DFT results

| formula | symmetry | case | method | total magnetic moment per atom [μB per atom] |
|---|---|---|---|---|
| rhombohedral CuAgF6 | R-3 | (11-20) biaxial strain, ε∥ = +2.4%, ε⊥ = 0 | DFT-r2SCAN | 0.00 |